Computed values

Formula	Space group	Method	Result
orthorhombic FeYb$_{2}$C$_{4}$	Ibam, orthorhombic	r2SCAN	ρλ product along the least favorable axis 49.6 ×10⁻¹⁶ Ω m²
Mn6Ga2C	P4/mmm	r2SCAN	ρλ product along the least favorable axis 17.9 ×10⁻¹⁶ Ω m²; spin polarization of the current 55 %